- rubidium uranium neptunium sulfide (Rb4UNp3S8) in R-3m: r2SCAN+rVV10 E above hull 0.0 meV per atom, cohesive energy (E_coh) 4.93 eV atom⁻¹, DOS(E_F) 0.05 per eV per atom, bare linear specific-heat coefficient γ_b 1.9 mJ/(mol K²), density ρ 5.63 g/cm³, spin-orbit-corrected formation energy per atom -1.818 eV atom⁻¹